Computed values

We ran G0W0 with the Bethe-Salpeter equation (from r²SCAN) on C28H26O4N8S14 (space group P-1) and found that its G0W0-BSE energy of the first direct exciton is 2.70 eV, its calculated exciton binding energy included in the optical gap is 0.85 eV and its S_1 exciton binding energy on the G₀W₀ band structure is 0.85 eV.